crystal & space group & theory & total magnetic moment [μB per formula unit] \\
\hline
Ba2 Ga1 Zn2 & No. 12 & r²SCAN & 0.44 \\